[r2SCAN with HSE06 band edges] crystalline niobium carbide/a-Al2O3 interface (remark: a learned potential made the glass; doubtful): hole injection barrier = 4.175 eV
[r2SCAN+rVV10] monoclinic Lu2NBr3 [#12]: d_NN(Lu–N) = 2.18 Å, d_NN(Lu–Br) = 2.81 Å
[r2SCAN+rVV10 with HSE06 band edges] orthorhombic Ca3In2As4 [#58], La-for-Ca substitution (LaCa), 4g position, fractional coordinates 0.28, 0.2, 0, growth environment where the defect forms most readily: formation energy (charge +1, Fermi level at VBM) = 0.09 eV, formation energy (charge 0, Fermi level at VBM) = 0.96 eV
[HISS] Mg7ReC12 [Cm], far pair: computed largest energy gap near the Fermi level = 0.287 eV, computed gap between the highest occupied and lowest unoccupied levels = 0.000 eV
[HSE06+BSE] orthorhombic C2H3As [#36]: exciton binding energy (lowest direct state) = 2.173 eV, lowest dipole-allowed exciton energy = 3.465 eV
[AM05] A15 Nb3Si [Pm-3n], +1.6% uniaxial strain along [001]: D(E) averaged from about 0.2 eV below to about 0.2 eV above E_F = 1.266 states/eV per atom
[r2SCAN] rhombohedral SrTcF6 [#166]: mean Bader basin volume V_Bader of Sr = 16.8 Å³, mean Bader basin volume V_Bader of Tc = 10.4 Å³, mean Bader basin volume V_Bader of F = 13.3 Å³
[r2SCAN+rVV10] melt-quenched amorphous Al0.69Si0.23Ca0.08O1.575 (remark: a learned potential made the glass): mass density (ρ) = 2.95 g/cc
[r2SCAN+rVV10] monoclinic C5H8BrCuF2NO2 [#11]: d_NN(C–Br) = 1.89 Å
[r2SCAN+rVV10] Sn3P4 [R-3m]: interband ε_2 at 3 eV = 16, interband ε_2 at 5 eV = 13
[r2SCAN] tetragonal LaRh2GaAs [#129]: stiffness matrix element C11 = 179 GPa, stiffness matrix element C12 = 109 GPa, stiffness matrix element C13 = 119 GPa, stiffness matrix element C33 = 193 GPa, stiffness matrix element C44 = 55.5 GPa, stiffness matrix element C66 = 33.6 GPa
[r2SCAN] orthorhombic Y6Ni2Cu [#71]: (ρλ)_max (worst transport axis) = 61.2 ×10⁻¹⁶ Ω m²
[r2SCAN] tetragonal Mg5Au4Ge [#123]: real part of the dielectric constant at a wavelength of 633 nm = -28, imaginary part of the dielectric function at 633 nm = 11
[MACE-MPA-0 (machine-learned potential)] Na2NiCuAs2 [P-6m2] (remark: without LO-TO splitting): ω_max(Γ) = 238 cm⁻¹
[r2SCAN] hexagonal LaMg4Cu(10-10) slab [#189], top layer La, then Mg and, on the other side, top layer Cu, then Mg: averaged surface energy E_surf = 0.95 J/m2, average isotropic surface stress (positive = tensile) = 0.3 N/m
[r2SCAN+rVV10] orthorhombic C7H8N4 [#18]: elastic shear modulus = 3.6 GPa, Young's modulus E = 10.0 GPa, Poisson's ratio ν = 0.37, calculated density = 1.46 g/cc, B = 12.0 GPa, universal anisotropic index = 3.6
[r2SCAN+rVV10] Sr6IrBi2 [P-62m]: Bi quadrupolar asymmetry parameter η_Q = 0.00
[r2SCAN+rVV10] rhombohedral AcBrClF [#160]: vibrational free energy at 50 K = 28 meV/atom, vibrational free energy at 100 K = 22 meV/atom, vibrational free energy at 200 K = -1 meV/atom, vibrational free energy at 298 K = -35 meV/atom, vibrational free energy at 600 K = -182 meV/atom, vibrational free energy at 1000 K = -437 meV/atom
[r2SCAN] LaAu2Ga2Sn [P-3m1]: bare Drude plasma energy = 5.02 eV, lowest of the three principal unscreened plasma energies = 3.91 eV, energy of the lowest-lying plasmon = 12.60 eV, negative of the ratio of the real to the imaginary part of the permittivity at 633 nm = 0.45, solar absorptance of an opaque sample = 31 %, T_lum (film thickness 10 nm) = 21 %
[TASK] monoclinic HfZrTaS6 [#8], 2D slab, thickness 1 layer (remark: doubtful): work function = 5.05 eV
[r2SCAN] CuSnAs2 [I-42d]: occupied As 4s band centre relative to E_F = -10.85 eV, electron occupation of the 4p subshell per arsenic atom = 3.7, occupied As 4p band centre relative to E_F = -2.91 eV
[r2SCAN+rVV10] melt-quenched amorphous Ga0.95In0.05O1.5 (remark: a learned potential made the glass; this method failed its lab check; its conductivities tend to be low): vibrational thermal conductivity at 600 K in the Allen–Feldman model = 1.02 W/(m K)
[r2SCAN] Ce2Ir3Si5 [Ibam]: mean Bader charge on cerium atoms = 1.57 e, mean Bader charge on iridium atoms = -1.82 e, mean Bader charge on silicon atoms = 0.46 e
[PBEsol] monoclinic Ag2Ga2GeO6 [#12], under 9 GPa: lowest Γ-point phonon frequency excluding acoustic modes (imaginary reported as negative) = 50.73 cm⁻¹